Computed values

With HSE06, we obtain for a (11-20) slab of trigonal LaIrSbO$_{6}$ (P312) (5.3 Å film) a calculated VBM–CBM gap of 2.01 eV.

With r2SCAN+rVV10, we obtain for triclinic C$_{13}$H$_{10}$ClNO$_{3}$S (P-1) a N 2p orbital occupancy per atom of 3.8, an occupied N 2p band center relative to the valence band maximum of -5.39 eV, a S 3p orbital occupancy per atom of 1.5, an occupied S 3p band center relative to the valence band maximum of -7.40 eV, a Cl 3p orbital occupancy per atom of 5.1 and an occupied Cl 3p band center relative to the valence band maximum of -2.78 eV.